{"formula": "Cu (copper)", "xc": "PBE", "cell volume V (4 atoms) [Å³]": 48.72}
{"formula": "Cu2InGaTe4 (copper indium gallium telluride)", "sg": "I-4, No. 82", "xc": "r2SCAN+rVV10", "volume of the unit cell [Å³]": 453.4, "number of formula units Z": 2}
{"formula": "Re4NiOs5 intermetallic", "sg": "Amm2, No. 38", "xc": "r²SCAN", "cell volume (Z = 2) [Å³]": 278.2}
{"formula": "Hf5Al3 intermetallic", "sg": "I4/mcm, No. 140", "xc": "PET-OMat-S (machine-learned potential)", "volume of the conventional unit cell [Å³]": 640.9, "number of formula units Z": 4}
{"formula": "Fe5Tl intermetallic", "sg": "P4/mmm, No. 123", "xc": "PET-OMat-S (machine-learned potential)", "cell volume V [Å³]": 81.60, "number of formula units Z": 1, "volume per atom [Å³]": 13.60}
{"formula": "CaPdCuP2 (calcium palladium copper phosphide)", "sg": "I-4m2, No. 119", "xc": "HSE06", "unit cell volume (10 atoms) [Å³]": 161.2}
{"formula": "Cu2ZnSnSe2S2", "sg": "Pmn21, No. 31", "xc": "r²SCAN", "unit-cell volume (16 atoms) [Å³]": 342.7}
{"formula": "Zn2SnO4 (dizinc stannate)", "sg": "I-42m, No. 121", "xc": "HSE06", "unit cell volume [Å³]": 204.7, "number of formula units Z": 2}
{"formula": "In4SeS3", "sg": "Pm", "xc": "LDA", "unit cell volume [Å³]": 184.1, "number of atoms in the cell": 8, "volume per atom [Å³]": 23.01}
{"formula": "Rh2MnGa intermetallic", "sg": "Fm-3m, No. 225", "xc": "AM05", "volume of the unit cell (Z = 4) [Å³]": 212.0}
{"formula": "Zr6NiZn intermetallic", "sg": "Pm-3, No. 200", "xc": "PBEsol", "unit cell volume (Z = 1) [Å³]": 154.4, "volume per atom [Å³]": 19.30}
{"formula": "LiN3 (lithium azide)", "sg": "C2/m, No. 12", "xc": "r²SCAN", "unit-cell volume (Z = 2) [Å³]": 85.52}